monoclinic CuBa2Fe2N3 in C2/c | r2SCAN | cell volume (Z = 4) 551.4 Å³